Simulation summary

With r2SCAN+rVV10, we obtain for Ca3MoO6(010) (P21/c) a surface energy of 1.23 J/m².
With r2SCAN, we obtain for CaHfO3(100) (P42mc) (same facet, different termination) a surface energy of 1.34 J/m².
With r2SCAN, we obtain for ScZrInGa(110) (P4mm) (6.5-Å-thick slab) a surface energy of 1.23 J/m².
Calculations on SrRuO3(121) (Pnma) with r2SCAN yield a surface energy of 1.39 J/m².
Calculations on ScPdGa(11-20) (P-6m2) (13.1-Å-thick slab) with PBEsol yield a surface energy of 1.70 J/m².
With SevenNet-l3i5 (machine-learned potential), we obtain for Ba2VO4(001) (I4/mmm) (13.3-Å-thick slab) a surface energy of 0.23 J/m².
Calculations on Mg2SiO4(110) (Fd-3m) with r2SCAN yield a surface energy of 1.94 J/m².
With r2SCAN, we obtain for Cu2Si(011) (Immm) (Cu termination above Si) a surface energy of 1.29 J/m².